First-principles data

Compound  Space group  Functional  Result
SrLaScO4  I4mm  r2SCAN meta-GGA  strontium electric field gradient (Vzz) -8.40 ×10²¹ V/m²; Sr-site field-gradient asymmetry parameter 0.00; magnitude of the Sr quadrupole coupling constant 62.0 MHz; highest zero-field quadrupole resonance frequency of the Sr nuclei 10.3 MHz; lanthanum electric field gradient (Vzz) -16.4 ×10²¹ V/m²; La-site field-gradient asymmetry parameter 0.00
CsYInTe3  P2_1/m  r²SCAN+rVV10  cesium electric field gradient (Vzz) -5.06 ×10²¹ V/m²; Cs-site field-gradient asymmetry parameter 0.31; magnitude of the Cs quadrupole coupling constant 0.420 MHz; highest zero-field quadrupole resonance frequency of the Cs nuclei 0.089 MHz; yttrium electric field gradient (Vzz) -1.37 ×10²¹ V/m²; Y-site field-gradient asymmetry parameter 0.52
Ta3Mo  Cmmm  r2SCAN meta-GGA  molybdenum electric field gradient (Vzz) -0.75 ×10²¹ V/m²; Mo-site field-gradient asymmetry parameter 0.55; magnitude of the Mo quadrupole coupling constant 0.401 MHz; highest zero-field quadrupole resonance frequency of the Mo nuclei 0.114 MHz
hexagonal MnInO3  P6_3cm  r²SCAN+U  manganese electric field gradient (Vzz) 4.94 ×10²¹ V/m²; Mn-site field-gradient asymmetry parameter 0.04; magnitude of the Mn quadrupole coupling constant 39.4 MHz; highest zero-field quadrupole resonance frequency of the Mn nuclei 11.8 MHz
CaRhAl5  P4/mmm  r2SCAN meta-GGA  calcium electric field gradient (Vzz) 0.00 ×10²¹ V/m²; rhodium electric field gradient (Vzz) -0.84 ×10²¹ V/m²; Rh-site field-gradient asymmetry parameter 0.00
Sn3TeS8  R-3m  r²SCAN+rVV10  tin electric field gradient (Vzz) 1.33 ×10²¹ V/m²; Sn-site field-gradient asymmetry parameter 0.42; tellurium electric field gradient (Vzz) 0.91 ×10²¹ V/m²; Te-site field-gradient asymmetry parameter 0.00
La3MgIn2  P-3m1  r2SCAN meta-GGA  magnesium electric field gradient (Vzz) -0.03 ×10²¹ V/m²
Ca4Ta6O19  I23  r2SCAN meta-GGA  calcium electric field gradient (Vzz) -2.70 ×10²¹ V/m²; Ca-site field-gradient asymmetry parameter 0.00; magnitude of the Ca quadrupole coupling constant 2.66 MHz; highest zero-field quadrupole resonance frequency of the Ca nuclei 0.570 MHz; tantalum electric field gradient (Vzz) -20.5 ×10²¹ V/m²; Ta-site field-gradient asymmetry parameter 0.90
ordered Mg0.5Cd0.5InCl3  P4mm  r²SCAN+rVV10  magnesium electric field gradient (Vzz) 0.34 ×10²¹ V/m²; Mg-site field-gradient asymmetry parameter 0.00; magnitude of the Mg quadrupole coupling constant 1.65 MHz; highest zero-field quadrupole resonance frequency of the Mg nuclei 0.494 MHz; cadmium electric field gradient (Vzz) -2.51 ×10²¹ V/m²; Cd-site field-gradient asymmetry parameter 0.00
TaPd2Au  Pmmm  r2SCAN meta-GGA  tantalum electric field gradient (Vzz) 11.3 ×10²¹ V/m²; magnitude of the Ta quadrupole coupling constant 870 MHz; highest zero-field quadrupole resonance frequency of the Ta nuclei 184 MHz; palladium electric field gradient (Vzz) 6.01 ×10²¹ V/m²; Pd-site field-gradient asymmetry parameter 0.47
K5TlF6  C2/m  r2SCAN meta-GGA  thallium electric field gradient (Vzz) 0.35 ×10²¹ V/m²; Tl-site field-gradient asymmetry parameter 0.29
NiVTe2  Cmce  r²SCAN+rVV10  nickel electric field gradient (Vzz) -0.51 ×10²¹ V/m²; Ni-site field-gradient asymmetry parameter 0.43; magnitude of the Ni quadrupole coupling constant 1.98 MHz; highest zero-field quadrupole resonance frequency of the Ni nuclei 1.02 MHz; vanadium electric field gradient (Vzz) -2.36 ×10²¹ V/m²; V-site field-gradient asymmetry parameter 0.33